{"compound": "cubic Ta2CrRu", "space_group": "Fm-3m, no. 225", "method": "SevenNet-l3i5 (machine-learned potential)", "volume of the conventional unit cell (16 atoms) [Å³]": 247.2}
{"compound": "triclinic Cu2SnSiF12", "space_group": "P-1, no. 2", "method": "DFT-HSE06", "unit cell volume [Å³]": 205.4, "number of formula units Z": 1, "volume per atom [Å³]": 12.83}
{"compound": "monoclinic InCrTe4", "space_group": "C2/m, no. 12", "method": "r²SCAN+rVV10", "unit-cell volume [Å³]": 337.3, "number of atoms in the cell": 12}
{"compound": "hexagonal Zr6VTe2", "space_group": "P-62m, no. 189", "method": "DFT-r2SCAN", "volume of the conventional unit cell [Å³]": 195.4, "number of formula units Z": 1, "volume per atom [Å³]": 21.71}
{"compound": "AgSbSe2", "space_group": "C2/c", "method": "DFT-r2SCAN", "unit cell volume (32 atoms) [Å³]": 855.0}
{"compound": "rhombohedral Cd5STe4", "space_group": "R3m, no. 160", "method": "DFT-PBEsol", "cell volume V (hexagonal axes) [Å³]": 966.5, "number of atoms in the cell": 30, "volume per atom [Å³]": 32.22}
{"compound": "tetragonal Ti2Ir3CuSi4", "space_group": "P-4m2, no. 115", "method": "optB86b-vdW", "unit cell volume [Å³]": 148.4, "number of formula units Z": 1, "volume per atom [Å³]": 14.84}
{"compound": "monoclinic V2S3Se", "space_group": "Pm, no. 6", "method": "rVV10", "cell volume (6 atoms) [Å³]": 111.3}
{"compound": "triclinic KCuHg2Br6", "space_group": "P1, no. 1", "method": "r²SCAN+rVV10", "conventional cell volume [Å³]": 318.1, "number of formula units Z": 1, "volume per atom [Å³]": 31.81}
{"compound": "NdMn2Fe2Zn2", "space_group": "Pmn21", "method": "DFT-PBE", "unit cell volume [Å³]": 226.9, "number of atoms in the cell": 14}
{"compound": "tetragonal MnBeZn2O4", "space_group": "I-42m, no. 121", "method": "DFT-PBEsol", "conventional cell volume [Å³]": 167.8, "number of formula units Z": 2, "volume per atom [Å³]": 10.49}
{"compound": "monoclinic W2CoRuCu3Ni", "space_group": "C2/m, no. 12", "method": "r²SCAN+rVV10", "unit cell volume [Å³]": 201.1, "number of formula units Z": 2}
{"compound": "B2 ZrRu", "space_group": "Pm-3m, no. 221", "method": "CHGNet 0.3.0 (machine-learned potential)", "unit cell volume (2 atoms) [Å³]": 35.26}
{"compound": "orthorhombic Ga3Al2P3Sb2", "space_group": "Imm2, no. 44", "method": "r²SCAN+D3(BJ)", "cell volume [Å³]": 463.1, "number of atoms in the cell": 20}
{"compound": "BiMnO2F2", "space_group": "C2/c", "method": "r²SCAN+rVV10", "unit-cell volume (24 atoms) [Å³]": 314.6, "volume per atom [Å³]": 13.11}
{"compound": "SrNd3Te4", "space_group": "Pm-3m", "method": "DFT-r2SCAN", "volume of the conventional unit cell [Å³]": 265.0, "number of atoms in the cell": 8}
{"compound": "tetragonal KLaRu2O6", "space_group": "P4/mmm, no. 123", "method": "SevenNet-l3i5 (machine-learned potential)", "unit cell volume [Å³]": 126.6, "number of formula units Z": 1}
{"compound": "YMn2B2C", "space_group": "I4/mmm", "method": "DFT-r2SCAN", "unit cell volume [Å³]": 145.8, "number of formula units Z": 2, "volume per atom [Å³]": 12.15}
{"compound": "WMoSSe3", "space_group": "P21/m", "method": "r²SCAN+D3(BJ)", "volume of the unit cell [Å³]": 238.9, "number of atoms in the cell": 12}
{"compound": "YIr3B2", "space_group": "P6/mmm", "method": "DFT-r2SCAN", "unit cell volume [Å³]": 80.16, "number of atoms in the cell": 6}
{"compound": "rhombohedral GeBr3", "space_group": "R-3, no. 148", "method": "HSE06+D3", "volume of the conventional unit cell (hexagonal axes, 24 atoms) [Å³]": 929.7}
{"compound": "Ag6ZnIn3", "space_group": "P21/m", "method": "DFT-r2SCAN", "conventional cell volume [Å³]": 371.6, "number of atoms in the cell": 20}
{"compound": "trigonal Ta4CuAl3", "space_group": "P3m1, no. 156", "method": "r²SCAN+SOC", "volume of the unit cell [Å³]": 133.0, "number of atoms in the cell": 8}
{"compound": "rhombohedral Y3FeIr5", "space_group": "R-3, no. 148", "method": "DFT-PBE", "unit-cell volume (hexagonal axes) [Å³]": 987.7, "number of formula units Z": 6, "volume per atom [Å³]": 18.29}